First-principles data

Ba2CaAl2P4 (barium calcium aluminum phosphide) in C2/m, Ba_{Ca} center, at the allowed chemical potentials that minimize its formation energy by r2SCAN+rVV10 with HSE06 band edges -> formation energy with Fermi level in mid gap 1.08 eV
stannite Cu2GeHgS4, Al_{Ge} center, at the allowed chemical potentials that minimize its formation energy by r2SCAN with HSE06 band edges -> formation energy with Fermi level in mid gap 0.45 eV
AsIn2P in P-4m2, As_{i} center, at the allowed chemical potentials that minimize its formation energy by r2SCAN+rVV10 with HSE06 band edges -> formation energy with Fermi level in mid gap 2.59 eV
perovskite HfS3Sr in Pnma, Nb_{Hf} center, at the allowed chemical potentials that minimize its formation energy by r2SCAN with HSE06 band edges (remark: further charges may be stable) -> formation energy with Fermi level in mid gap 0.60 eV
CaSe2O5 in Pbca, Ca vacancy, in the growth that favours it most by r2SCAN with HSE06 band edges -> formation energy with Fermi level in mid gap 1.41 eV
Rb6InP3S14 in C2/c, Br on S's site, site 8f at 0.07 0.05 0.35, in the growth that favours it most by r2SCAN+rVV10 with HSE06 band edges -> formation energy with Fermi level in mid gap 1.56 eV
Na14Mg2Te9 (sodium magnesium telluride) in P-3, I_{Te} center, 1a site (0, 0, 0), most favorable growth conditions for the defect by r2SCAN+rVV10 with HSE06 band edges -> formation energy with Fermi level in mid gap -0.05 eV
CuGeLa3Se7 in P63, F_{Se} center, Wyckoff 6c, x = 0.1, y = 0.58, z = 0.26, in the chemical potential limit that most favors the defect by r2SCAN+rVV10 with HSE06 band edges -> formation energy with Fermi level in mid gap 1.74 eV
Ga8SbAs7 in F-43m, Sb on As's site, site 4b at 0.5 0.5 0.5, in the growth that favours it most by r2SCAN with HSE06 band edges -> formation energy with Fermi level in mid gap 0.13 eV
moganite (O2Si), N_{O} center, Wyckoff site 8f, x = 0.21, y = 0.43, z = 0.69, optimal growth conditions for forming this defect by r2SCAN with HSE06 band edges -> formation energy with Fermi level in mid gap 2.40 eV
Mg4STe3 in Pmn21, F_{S} center, at the allowed chemical potentials that minimize its formation energy by r2SCAN+rVV10 with HSE06 band edges -> formation energy with Fermi level in mid gap 1.17 eV
CuAlTe2 in I-42d, interstitial Te, in the growth that favours it most by r2SCAN+rVV10 with HSE06 band edges -> formation energy with Fermi level in mid gap 2.69 eV
CdZn3O4 in Pmn21, Ni on Zn's site, site 2a at 0 0.82 0.5, in the growth that favours it most by r2SCAN with HSE06 band edges (remark: further charges may be stable) -> formation energy with Fermi level in mid gap 0.24 eV
KTlO2 in R-3m, F on O's site, in the growth that favours it most by r2SCAN with HSE06 band edges (remark: further charges may be stable) -> formation energy with Fermi level in mid gap -0.21 eV
AgZnInSe3 (silver zinc indium selenide) in Cm, Al_{Zn} center, at the allowed chemical potentials that minimize its formation energy by r2SCAN+rVV10 with HSE06 band edges -> formation energy with Fermi level in mid gap 0.21 eV
MgAl2Se4 (magnesium aluminum selenide) in R-3m, Al_{Se} center, Wyckoff 6c, x = 0, y = 0, z = 0.12, in the chemical potential limit that most favors the defect by r2SCAN+rVV10 with HSE06 band edges (remark: further charges may be stable) -> formation energy with Fermi level in mid gap 2.68 eV
Ag2Se2SnTe in Cmc21, Al_{Sn} center, at the allowed chemical potentials that minimize its formation energy by r2SCAN+rVV10 with HSE06 band edges -> formation energy with Fermi level in mid gap 0.45 eV
PdSe (palladium selenide) in P42/mbc, V_{Pd} center, 8h site at (0.23, 0.36, 0), under the most favorable growth conditions for the defect by r2SCAN with HSE06 band edges -> formation energy with Fermi level in mid gap 1.49 eV
La3CoWO6S3 in P63/m, La vacancy, in the growth that favours it most by r2SCAN with HSE06 band edges (remark: further charges may be stable) -> formation energy with Fermi level in mid gap 2.56 eV
olivine-type Ca2Se4Si, F_{Se} center, Wyckoff 4c, x = 0.41, y = 0.25, z = 0.25, in the chemical potential limit that most favors the defect by r2SCAN+rVV10 with HSE06 band edges (remark: further charges may be stable) -> formation energy with Fermi level in mid gap 1.58 eV
brannerite-type CdO6V2 in C2/m, v_{O} center, Wyckoff position 4i (0.33, 0, 0.87), at the chemical potential limit that most favours the defect by r2SCAN with HSE06 band edges (remark: further charges may be stable) -> formation energy with Fermi level in mid gap 0.20 eV
BiInTe2 (bismuth indium telluride) in R3m, In_{Bi} center, at the allowed chemical potentials that minimize its formation energy by r2SCAN+rVV10 with HSE06 band edges (remark: further charges may be stable; The perfect crystal gains by a distortion that a defect or a carrier set off in another calculation, so it is probably unstable at 0 K, and these numbers are for the undistorted form) -> formation energy with Fermi level in mid gap 0.01 eV
Zn4BeS5 (zinc beryllium sulfide) in I-4m2, Al_{Be} center, at the allowed chemical potentials that minimize its formation energy by r2SCAN with HSE06 band edges (remark: further charges may be stable) -> formation energy with Fermi level in mid gap -0.22 eV
B3HoLi6O9 in P21/c, Li_{Ho} center, at the allowed chemical potentials that minimize its formation energy by r2SCAN with HSE06 band edges (remark: further charges may be stable) -> formation energy with Fermi level in mid gap 0.30 eV
ZnBeSe2 (zinc beryllium selenide) in I-42d, Zn_{Se} center, at the allowed chemical potentials that minimize its formation energy by r2SCAN with HSE06 band edges -> formation energy with Fermi level in mid gap 3.29 eV
Cu10S13Te4 in Cm, Cl_{S} center, Wyckoff position 4b at (0.37, 0.37, 0.52), most favourable chemical potential limit for the defect by r2SCAN with HSE06 band edges (remark: further charges may be stable) -> formation energy with Fermi level in mid gap 0.79 eV
spurrite CCa5O11Si2, F_{O} center, Wyckoff position 4e (0.03, 0.15, 0.62), at the chemical potential limit most favorable to the defect by r2SCAN with HSE06 band edges (remark: further charges may be stable) -> formation energy with Fermi level in mid gap 1.32 eV
Ti(SeO3)2 in P21/c, interstitial Li, in the growth that favours it most by r2SCAN with HSE06 band edges (remark: further charges may be stable) -> formation energy with Fermi level in mid gap 0.04 eV
ZB AsIn, O_{As} center, at the allowed chemical potentials that minimize its formation energy by r2SCAN+rVV10 with HSE06 band edges (remark: further charges may be stable) -> formation energy with Fermi level in mid gap 1.45 eV
Cu2GeS4Sr in P3221, Sr_{Cu} center, at the allowed chemical potentials that minimize its formation energy by r2SCAN with HSE06 band edges (remark: further charges may be stable) -> formation energy with Fermi level in mid gap 2.19 eV
HgBeS2 in I-42d, Cl on S's site, in the growth that favours it most by r2SCAN with HSE06 band edges (remark: further charges may be stable) -> formation energy with Fermi level in mid gap 0.43 eV
Cu2CdSnS4 in Pmn21, Co on Sn's site, in the growth that favours it most by r2SCAN with HSE06 band edges -> formation energy with Fermi level in mid gap 1.02 eV